First-principles data

Q: What does DFT-r2SCAN give for Y2Cu3Ga (Fmmm)?
A: The mass that the first step takes up as Al is 6.8 %.